{"formula": "SrBi4Te4", "sg": "P-3m1", "case": "interstitial H", "xc": "r²SCAN+rVV10", "remark": "may include the filling of a band", "E_b of one added H atom [eV]": -0.98}
{"formula": "AgSb3Sn2", "sg": "Cc", "case": "hydrogen in an interstitial position", "xc": "r²SCAN+rVV10", "E_b of one added H atom [eV]": -0.86, "relaxation volume of one H interstitial [Å3]": 15.9, "ΔM_tot of the cell on adding one H atom [Bohr magnetons]": 0.00}
{"formula": "C3Ta2Zr", "sg": "C2/m", "case": "hydrogen in an interstitial position", "xc": "r²SCAN", "E_b of one added H atom [eV]": -1.65, "relaxation volume of one H interstitial [Å3]": 3.4, "ΔM_tot of the cell on adding one H atom [Bohr magnetons]": 0.00}